Simulation summary

Within r²SCAN, the (100) surface of CaGa4 (C2/m) (ending in Ga over CaGa2) is found to have a change in distance of the outermost Ga atoms from the slab midplane on relaxation of -0.08 Å.
Within r²SCAN, the (001) surface of orthorhombic SrCaPt (Pnma) (Sr termination above Pt) is found to have a change in distance of the outermost Sr atoms from the slab midplane on relaxation of 0.24 Å.
Within r²SCAN, the (010) surface of orthorhombic Ti4ZnN2 (Cmcm) (half a plane of Ti termination above Ti) is found to have a change in distance of the outermost Ti atoms from the slab midplane on relaxation of -0.34 Å.
Within r²SCAN, the (11-1) surface of monoclinic LiSr2Al(CN2)4 (C2/c) (2 Sr termination above N) is found to have a change in distance of the outermost Sr atoms from the slab midplane on relaxation of -0.42 Å.
Within r²SCAN, the (111) surface of orthorhombic Ca2ZnSi3 (Fmmm) (ZnSi termination above 2 Ca) is found to have a change in distance of the outermost Si atoms from the slab midplane on relaxation of -0.04 Å and a change in distance of the outermost Zn atoms from the slab midplane on relaxation of -0.07 Å.
The (130) surface of LuAlO3 (Imma) (ending in half a plane of LuO over O) was studied in r²SCAN, where its change in distance of the outermost Lu atoms from the slab midplane on relaxation equals -0.40 Å and its change in distance of the outermost O atoms from the slab midplane on relaxation equals -0.11 Å.
Within r2SCAN+U, the (001) surface of orthorhombic manganese(II) metasilicate (Pbcn) (O termination above SiO) is found to have a change in distance of the outermost O atoms from the slab midplane on relaxation of -0.16 Å.
The (101) surface of (H3O)CdCl3 (Pnma) (ending in Cl over 2 Cl) was studied in r2SCAN+rVV10, where its change in distance of the outermost Cl atoms from the slab midplane on relaxation equals 0.50 Å.
The (010) surface of Mn3Fe4V6O24 (P-1) (ending in O (out of FeO3) over FeO2 (out of FeO3) and V) was studied in r2SCAN+U, where its change in distance of the outermost O atoms from the slab midplane on relaxation equals -0.13 Å.
Within r²SCAN, the (103) surface of SrRh5As2 (Immm) (ending in As over 2 Rh) is found to have a change in distance of the outermost As atoms from the slab midplane on relaxation of -0.04 Å.
Within r2SCAN+U, the (01-12) surface of rhombohedral ordered Hf0.5Ti0.5F3 (R-3m) (F termination above HfTiF4) is found to have a change in distance of the outermost F atoms from the slab midplane on relaxation of -0.02 Å.
The (110) surface of monoclinic zinc fluoroborate (C2/c) (F termination above B) was studied in r2SCAN+rVV10, where its change in distance of the outermost F atoms from the slab midplane on relaxation equals 0.06 Å.
Within r2SCAN+rVV10, the (110) surface of C24H20BNa (I-42m) (ending in H over C) is found to have a change in distance of the outermost H atoms from the slab midplane on relaxation of 0.12 Å.
The (10-1) surface of BaCo3O6 (C2/m) (ending in 3 O over BaCo3) was studied in r2SCAN+U, where its change in distance of the outermost O atoms from the slab midplane on relaxation equals -0.03 Å.
Within r²SCAN, the (001) surface of orthorhombic Ca2Pt2Ag (Immm) (Ca termination above Pt2Ag) is found to have a change in distance of the outermost Ca atoms from the slab midplane on relaxation of -0.18 Å.
The (100) surface of Fe2TiO5 (C2/c) (ending in O over Fe, O and TiO) was studied in r2SCAN+U, where its change in distance of the outermost O atoms from the slab midplane on relaxation equals -0.01 Å.